Calculated properties

Crystal; Symmetry; Functional; Product of resistivity and electron mean free path along the least favourable axis [×10⁻¹⁶ Ω m²]
hexagonal Mg3Rh2AuIn3; P-62m, hexagonal; r²SCAN; 18.0